Calculated properties

r²SCAN run on VSbO4 (space group Pnna), Sb-121 Moessbauer spectrometry finished: Sb Mössbauer shift δ (w.r.t. InSb) = -5.25 mm/s, quadrupolar coupling constant at the Sb nucleus = 14.15 mm/s, main component V_zz of the EFG tensor at Sb = -32.3 ×10²¹ V/m², η_Q(Sb) = 0.30
r2SCAN+rVV10 run on AgBC4N4 (space group P-43m), Hf substituting for Ag, 1 in 4 finished: total spin magnetic moment of the cell = 1 μB, maximum local spin moment = 0.215 μB
r²SCAN run on CrThSe3 (space group Pnma) finished: saturation magnetization = 0.39 T
r2SCAN+rVV10 run on CaSc4Sb5 (space group Immm) finished: average partial charge on calcium by Bader partitioning = 1.37 e, average partial charge on scandium by Bader partitioning = 1.59 e, average partial charge on antimony by Bader partitioning = -1.54 e
r²SCAN run on Na4Al3Ge3O12Cl sodalite finished: average partial charge on sodium by Bader partitioning = 0.89 e, average partial charge on aluminum by Bader partitioning = 2.57 e, average partial charge on germanium by Bader partitioning = 2.51 e, average partial charge on oxygen by Bader partitioning = -1.50 e, average partial charge on chlorine by Bader partitioning = -0.88 e
BEEF-vdW run on Sc3Hf2NbN6 (space group C2/m) finished: calculated band gap E_g = 0.00 eV
HSE run on K3TlNp2S6 (space group C2/m) finished: calculated band gap E_g = 1.50 eV
r2SCAN with HSE06 band edges run on Hf2Si–Si(100) interface, with interfacial Ga (remark: this method failed its lab check) finished: barrier height Φ_Bn = 0.37 eV, barrier height Φ_Bp = 0.75 eV
r²SCAN run on SrLa3Cu4O10 (space group Pm) finished: formation energy per atom = -2.26 eV atom⁻¹
r2SCAN+rVV10 run on SrTeS3 (space group Pnma) finished: volume = 26.4 Å³/atom
r²SCAN run on Sr3AuIn3Ge2 (space group P-62m) finished: interband part of Im ε(ω) at a photon energy of 3 eV = 14, interband part of Im ε(ω) at a photon energy of 5 eV = 4.3
r2SCAN shifted to the HSE06 gap run on Tm3O4Cl (space group Cmcm) finished: static refractive index n(0) = 1.86, optical dielectric constant = 3.46, RI at 589 nm = 1.89, birefringence in the long-wavelength limit = 0.015, birefringence at a wavelength of 589 nm = 0.016, reciprocal dispersive power = 49